Computed values

Compound & Symmetry & Method & Vibrational entropy S_vib at T = 50 K [J/(mol K)] & Vibrational entropy S_vib at T = 100 K [J/(mol K)] & Vibrational entropy S_vib at T = 200 K [J/(mol K)] & Vibrational entropy S_vib at T = 298 K [J/(mol K)] & Vibrational entropy S_vib at T = 600 K [J/(mol K)] & Vibrational entropy S_vib at T = 1000 K [J/(mol K)] & experiment \\
\hline
ZrRuIrGa & F-43m & r²SCAN & 8.8 & 38.4 & 91.6 & 128.0 & 195.6 & 246.0 & - \\
Ru2Ge3 & Pbcn & r²SCAN & 10.5 & 43.0 & 105.0 & 149.0 & 232.5 & 295.5 & - \\
Ba2Zn2Ga2Cr7Sn2O22 & P-3m1 & r²SCAN+U & 33 & 144 & 407 & 651 & 1199 & 1646 & - \\
SrCaO2 & P4/mmm & r²SCAN & 4.8 & 24.4 & 66.4 & 99.6 & 164.4 & 214.4 & - \\
CoSn2 & I4/mcm & r²SCAN & 12.6 & 42.0 & 86.1 & 114.3 & 165.6 & 203.7 & - \\
CsVF4 & P2/c & r²SCAN+U & 24.0 & 62.4 & 127.2 & 175.8 & 271.8 & 346.2 & - \\
Na2S2O8 & P-1 & r²SCAN & 24 & 76 & 167 & 240 & 401 & 540 & - \\
RbNaO & P4/nmm & r²SCAN & 13.5 & 36.0 & 73.5 & 100.2 & 150.3 & 188.1 & - \\
Na2Tm2B2TeO10 & P21/c & r²SCAN & 20 & 78 & 204 & 311 & 547 & 748 & - \\
monoclinic PdSe2 & - & r²SCAN & 12.3 & 38.1 & 79.5 & 107.4 & 158.1 & 196.2 & - \\
ReCl3 & R-3m & r²SCAN+rVV10 & 15.2 & 40.8 & 87.6 & 122.0 & 188.4 & 238.4 & standard entropy 372 J/(mol K) for Re3Cl9 (hexagonal, 298 K) \\
Na3VOS3 & Cmc21 & r²SCAN & 24.8 & 80.0 & 172.8 & 239.2 & 368.0 & 468.0 & - \\
Rh2O3 & R-3c & r²SCAN & 2.5 & 13.0 & 43.5 & 74.5 & 146.5 & 206.5 & - \\
FeTiO3 & P1 & r²SCAN+U & 3.5 & 17.0 & 54.5 & 88.5 & 163.5 & 224.5 & FeTiO3 (ilmenite, R-3): standard entropy 108.5 J/(mol K) (298 K) \\
NiCo2SiO4 & Cm & r²SCAN+U & 12.0 & 44.0 & 108.8 & 163.2 & 280.0 & 376.0 & - \\
pyrochlore Sm2Tc2O7 & - & r²SCAN & 16 & 57 & 147 & 224 & 392 & 526 & - \\
Cu2FeAsO6 & P1 & r²SCAN+U & 7 & 37 & 112 & 180 & 330 & 451 & - \\
SrTi2O5 & Cmcm & r²SCAN & 12.0 & 39.2 & 102.4 & 157.6 & 277.6 & 375.2 & - \\
Er3NiAl3Ge2 & P-62m & r²SCAN & 25.2 & 92.7 & 210.6 & 291.6 & 442.8 & 556.2 & - \\
BaS2F10 & C2/c & r²SCAN+rVV10 & 47 & 118 & 240 & 337 & 536 & 694 & - \\
Sr2InHfO6 & P21/c & r²SCAN & 23 & 79 & 183 & 262 & 421 & 545 & - \\
Tl6SCl4 & P4/mnc & r²SCAN+rVV10 & 161 & 308 & 484 & 591 & 780 & 920 & Tl6SCl4 (phase not stated): standard entropy 599 J/(mol K) (298 K, EMF) \\
Dy2O3 & P-3m1 & r²SCAN & 10.5 & 34.5 & 80.0 & 117.5 & 195.0 & 256.5 & Dy2O3 (Ia-3): standard entropy 35.8 cal/(mol K) (298.15 K, includes estimated low-temperature extrapolation, cryogenic heat capacity) \\
Sr2In2O5 & C2/m & r²SCAN & 15.3 & 58.5 & 146.7 & 217.8 & 360.0 & 471.6 & - \\